First-principles data

Within r²SCAN+U, the (001) surface of Fe7(PO4)6 (space group P-1) (ending in O over FeO) is found to have a surface energy γ of 0.63 J/m2.

the CoNiSi4(100) surface (space group P4/mmm, tetragonal) (half a plane of NiSi2 termination above CoSi2) was studied in r²SCAN, where its surface energy γ equals 1.77 J/m2.

the Ge2La2Sc(100) surface (space group P4/mbm, tetragonal) (t_film = 11.2 Å) was studied in HSE06 (remark: doubtful: it includes the strain energy of another functional's geometry), where its surface energy γ equals 1.29 J/m2.

Within r²SCAN+rVV10, the full-Heusler AuBiSr2(111) surface is found to have a surface energy γ of 0.63 J/m2.

the Ir2PrSi2(100) surface (space group Pnma, orthorhombic) was studied in r²SCAN, where its surface energy γ equals 1.51 J/m2.

Within r²SCAN+rVV10, the (112) surface of BaCaSn (space group Pnma) is found to have a surface energy γ of 0.75 J/m2.

the Al2GaInP4(100) surface (space group I-42m, tetragonal) (t_film = 5.6 Å) was studied in MACE-MPA-0 (machine-learned potential), where its surface energy γ equals 0.90 J/m2.

the Bi2In2Sn(31-1) surface (space group C2/m, monoclinic) (Bi2In2Sn termination above Bi2In2Sn) was studied in r²SCAN+rVV10, where its surface energy γ equals 0.41 J/m2.

Within r²SCAN, the (11-1) surface of Bi5Ti2O12 (space group C2/m) (ending in Bi over 3 O) is found to have a surface energy γ of 0.45 J/m2.

The (40-1) surface of As2Se3 (space group C2/m) was studied in r²SCAN+rVV10, where its surface energy γ equals 0.28 J/m2.

the AuF32Pa4Tl11(011) surface (space group P1, triclinic) was studied in r²SCAN (remark: perhaps lowered by a distortion), where its surface energy γ equals 0.19 J/m2.

Within r²SCAN, the (10-13) surface of Hf2CoCuSn2 (space group P3m1) (no spin) is found to have a surface energy γ of 1.79 J/m2.

Within r²SCAN+rVV10, the In2SeTe2(100) surface (space group Cc, monoclinic) (remark: may be polar) is found to have a surface energy γ of 0.50 J/m2.

The (112) surface of Ca3MoO6 (space group P21/c) was studied in r²SCAN, where its surface energy γ equals 1.06 J/m2.

Within r²SCAN, the (100) surface of Ca3SiO (space group Pnma) (ending in Ca over CaSiO) (remark: The ionisation energy lies outside the usual range, so it may be wrong) is found to have a surface energy γ of 0.86 J/m2.

Within r²SCAN+D3(BJ), the HRbS(010) surface (space group P2_1/m, monoclinic) (t_film = 5.0 Å) is found to have a surface energy γ of 0.27 J/m2.